ZnCr₂TiO₆ in R3 by r2SCAN+U and HSE06 -> elastic constant (C11) 361 GPa, elastic constant (C12) 168 GPa, elastic constant (C13) 142 GPa, elastic constant (C33) 303 GPa, elastic constant (C44) 91.3 GPa, elastic constant (C14) 4.0 GPa
Co₂Ni₈Ir in C2/m by DFT-r2SCAN -> elastic constant (C46) -6.5 GPa